Simulation summary

According to DFT (LDA), EuAg$_{5}$ in F$\bar{4}$3m, cubic (remark: another spin order may be lower) has a net moment m per formula unit of 7.04 μB.
At the r2SCAN-L level, NpN in Fm-3m (remark: another spin order may be lower) shows a net moment m per formula unit of 2.89 μB.
At the r2SCAN+U level, SrMgCr(PO$_{4}$)$_{2}$ in P$\bar{1}$, triclinic shows a net moment m per formula unit of 0.00 μB.
According to DFT-r2SCAN, Sr3Fe3O8 in Cmmm has a net moment m per formula unit of 0.00 μB.
At the r2SCAN+rVV10 level, cesium tungstate in C2, monoclinic shows a net moment m per formula unit of 0.00 μB.
According to AM05, MgRuO4F in C2/m (remark: another spin order may be lower) has a net moment m per formula unit of 1.00 μB.
According to DFT-r2SCAN, Li$_{2}$Mn$_{3}$O$_{6}$ in C2/m, monoclinic has a net moment m per formula unit of 0.00 μB.
According to DFT-r2SCAN, K$_{2}$NaZn$_{3}$P$_{3}$ in P$\bar{6}$m2, hexagonal has a net moment m per formula unit of 0.00 μB.
According to DFT-r2SCAN, NdU$_{2}$Ni$_{9}$ in R$\bar{3}$m, rhombohedral (remark: 4f moments left out) has a net moment m per formula unit of 0.00 μB.
At the r2SCAN+rVV10 level, CsPtBr$_{3}$ in C2/m, monoclinic shows a net moment m per formula unit of 0.00 μB.
At the DFT-r2SCAN level, Cs$_{2}$Au$_{2}$CdBi$_{2}$ in C2/m, monoclinic shows a net moment m per formula unit of 0.00 μB.
According to DFT-r2SCAN, MnFe$_{2}$In in Fm$\bar{3}$m, cubic (remark: another spin order may be lower) has a net moment m per formula unit of 1.48 μB.
At the DFT-r2SCAN level, GaSi$_{3}$ in R$\bar{3}$m, rhombohedral shows a net moment m per formula unit of 0.00 μB.
According to DFT-r2SCAN, Sr$_{2}$Al$_{2}$SiO$_{7}$ in P2$_{1}$, monoclinic has a net moment m per formula unit of 0.00 μB.
According to PBEsol+U, ScBi$_{2}$FeO$_{6}$ in R3, rhombohedral (remark: another spin order may be lower) has a net moment m per formula unit of 5.0 μB.
At the DFT-r2SCAN level, Co3RhSi8 in Pm-3m shows a net moment m per formula unit of 0.00 μB.